When SrMnIrSi2 (#119) is calculated with r2SCAN meta-GGA, the unit cell volume is 177.7 Å³ and the number of atoms in the cell is 10.
We ran r2SCAN meta-GGA on U3Si5B7 (#6) and found that its unit cell volume is 196.3 Å³ and its number of formula units Z is 1.
We ran r²SCAN+rVV10 on rubidium hydrosulfide (#11) and found that its unit cell volume (6 atoms) is 153.6 Å³.
When InAl2PAs2 (#44) is calculated with PET-MAD-S 1.6 (machine-learned potential), the unit cell volume is 285.1 Å³ and the number of atoms in the cell is 12.
When MgZnCd2O4 (Amm2) is calculated with r2SCAN meta-GGA, the unit cell volume is 234.5 Å³ and the number of formula units Z is 2.
When RuTeSe (#10) is calculated with r2SCAN meta-GGA, the unit cell volume is 125.8 Å³ and the number of formula units Z is 2.
When Sc6Rh2Al (#71) is calculated with r2SCAN meta-GGA, the unit cell volume (Z = 4) is 744.1 Å³.
When Sb3Ga3N5As (P3m1) is calculated with rev-vdW-DF2, the unit cell volume (Z = 1) is 211.0 Å³.